Sr$_3$CaFe$_4$O$_{12}$ in Amm2 | r2SCAN+U | plasma frequency 3.17 eV | root mean square (RMS) electron velocity on the Fermi surface 6.27 ×10⁵ m/s | ρλ 32.2 ×10⁻¹⁶ Ω m² | minimum plasma frequency 3.11 eV | largest intraband plasma frequency 3.26 eV | figure of merit ρλ along the optimal transport axis 30.9 ×10⁻¹⁶ Ω m²
ordered Sc$_{0.6}$In$_{0.4}$N in R3m | r2SCAN | net spin moment 0.00 Bohr magnetons per atom
Rb$_2$Fe(SO$_4$)$_2$·6H$_2$O in P2$_1$/c | r2SCAN+U | ΔH$_f$ -1.45 eV atom⁻¹
VPdAu in Imm2 | r2SCAN | net spin moment 0.00 Bohr magnetons per atom
SrCoMnN2 in Cmcm | r2SCAN | cell volume per atom 13.1 A^3/atom
Ti$_2$TaMo$_3$ in Cmmm, +2% uniaxial deformation along [100] | HSE06 (remark: without LO-TO splitting) | highest optical phonon frequency at Γ 267 cm⁻¹
Hf$_3$IrAu$_2$Al$_3$ in P-62m, 12 GPa | PBEsol | R(589 nm) 51.39 % | real refractive index (589 nm) 3.253 | imaginary part of the refractive index at 589 nm 2.946 | real refractive index (193 nm) 1.951 | imaginary part of the refractive index at 193 nm 2.181
ferroelectric NaNO$_2$ | vdW-DF3-opt2 | shear modulus (isotropic average) 12.3 GPa | isotropic Young's modulus 32.4 GPa | Poisson's ratio (polycrystalline average) 0.318 | stiffness matrix element C11 36.0 GPa | stiffness matrix element C12 23.9 GPa | stiffness matrix element C13 11.2 GPa